DFT results

Task: estimate the r²SCAN+rVV10 result for NaTl-type ZnLi.
Answer: conventional cell volume 225.0 Å³, number of formula units Z 8 and volume per atom 14.07 Å³

Q: What does PBEsol give for MoTi3Ge8 (space group Pm, monoclinic)?
A: The unit cell volume (Z = 1) is 194.6 Å³.

Q: What does r2SCAN give for NiYP2 (space group I-4m2, tetragonal)?
A: The volume of the unit cell is 132.6 Å³, the number of atoms in the cell is 8 and the volume per atom is 16.57 Å³.

Task: estimate the PBE result for Rh3Sc4Ge4 (space group C2/m, monoclinic).
Answer: conventional cell volume 380.2 Å³, number of atoms in the cell 22 and volume per atom 17.28 Å³

Task: estimate the PBEsol result for Sn2SiC3 (space group Imm2).
Answer: conventional cell volume (Z = 2) 166.0 Å³

Q: What does r2SCAN give for In2AuPd5 (space group Pbam, orthorhombic)?
A: The volume of the unit cell is 261.3 Å³ and the number of atoms in the cell is 16.

Task: estimate the vdW-DF2 result for ZnRh2Pt (space group Cmmm, orthorhombic).
Answer: cell volume (Z = 2) 126.9 Å³

Task: estimate the PET-OMAD-S (machine-learned potential) result for ilmenite-type ZnSnO3 (space group R-3).
Answer: unit cell volume (hexagonal axes, Z = 6) 342.4 Å³

Q: What does r2SCAN give for MnAl6Ge2 (space group P-62m)?
A: The volume of the conventional unit cell (9 atoms) is 141.9 Å³.

Task: estimate the PET-OMAD-S (machine-learned potential) result for CdCsIBr2 (space group P4/mmm, tetragonal).
Answer: cell volume 177.8 Å³, number of atoms in the cell 5 and volume per atom 35.56 Å³

Q: What does EAM (force field) give for hcp Co (space group P63/mmc)?
A: The unit cell volume is 22.28 Å³ and the number of atoms in the cell is 2.

Task: estimate the r²SCANh result for GaCdPS (space group R3m, rhombohedral).
Answer: cell volume (hexagonal axes, Z = 3) 268.7 Å³ and volume per atom 22.39 Å³

Q: What does PBE give for AuCuSnSb (space group P3m1)?
A: The cell volume is 87.33 Å³ and the number of atoms in the cell is 4.

Q: What does MACE-MPA-0 (machine-learned potential) give for Sr2PbSe3 (space group P-3m1)?
A: The unit-cell volume is 186.3 Å³, the number of atoms in the cell is 6 and the volume per atom is 31.05 Å³.

Q: What does r2SCAN give for AlFe4VTi2 (space group R-3m, rhombohedral)?
A: The unit-cell volume (hexagonal axes) is 288.5 Å³ and the number of atoms in the cell is 24.

Q: What does PBE give for Au3In (space group Pmmn)?
A: The unit cell volume (Z = 2) is 154.5 Å³.

Task: estimate the PBE result for γ-Ge3N4 (space group Fd-3m, cubic).
Answer: cell volume V 576.8 Å³, number of atoms in the cell 56 and volume per atom 10.30 Å³

Task: estimate the LDA result for RuPtGeSi (space group Pmn21, orthorhombic).
Answer: cell volume 115.7 Å³ and number of atoms in the cell 8

Q: What does r2SCAN give for ordered In0.25Al0.75P0.5Sb0.5 (space group P3m1, trigonal)?
A: The conventional cell volume is 209.2 Å³ and the number of atoms in the cell is 8.

Task: estimate the r2SCAN result for LiC5 (space group Cmmm, orthorhombic).
Answer: cell volume 201.4 Å³ and number of atoms in the cell 24

Q: What does PET-OMat-S (machine-learned potential) give for Co3PdMn4 (space group Im-3m)?
A: The volume of the conventional unit cell (Z = 2) is 200.8 Å³.

Task: estimate the vdW-DF-C09 result for GaCuO2 (space group P4mm, tetragonal).
Answer: volume of the conventional unit cell (Z = 1) 45.29 Å³

Task: estimate the HSE06 result for SnCuNiPd (space group Pmmm, orthorhombic).
Answer: unit cell volume 57.03 Å³ and number of formula units Z 1

Q: What does r²SCAN+SOC give for SnAu (space group P6/mmm, hexagonal)?
A: The unit cell volume is 144.4 Å³, the number of formula units Z is 3 and the volume per atom is 24.07 Å³.

Task: estimate the r²SCAN+rVV10 result for TaB2 (space group P63/mmc).
Answer: unit cell volume (Z = 4) 116.3 Å³ and volume per atom 9.694 Å³

Q: What does rMS-RPBEl give for L10 RhV?
A: The volume of the unit cell (2 atoms) is 26.94 Å³.

Q: What does r2SCAN give for InGa2PAs2 (space group Imm2)?
A: The conventional cell volume is 284.4 Å³ and the number of atoms in the cell is 12.

Q: What does PET-OMat-S (machine-learned potential) give for SrAg4PSb (space group R3m)?
A: The unit cell volume (hexagonal axes) is 464.6 Å³ and the number of atoms in the cell is 21.

Task: estimate the AM05 result for Zr3HfC2N2 (space group Cmmm, orthorhombic).
Answer: unit cell volume 193.6 Å³, number of formula units Z 2 and volume per atom 12.10 Å³

Q: What does PET-MAD-S 1.6+D3(BJ) (machine-learned potential) give for In3GaAs3Sb (space group Cm)?
A: The unit cell volume is 449.5 Å³ and the number of formula units Z is 2.

Q: What does r²SCAN+U give for Na3Dy4Cu24PdO32 (space group Imm2)?
A: The volume of the conventional unit cell is 1379 Å³ and the number of atoms in the cell is 128.

Q: What does HSE06 give for Ga2CuLa (space group R-3m, rhombohedral)?
A: The unit-cell volume (hexagonal axes, 12 atoms) is 253.9 Å³.